Crystal  Space group  Method  Total magnetic moment per atom [Bohr magnetons per atom]
Ta7Ti4C7F2  P3m1  DFT (r2SCAN)  0.00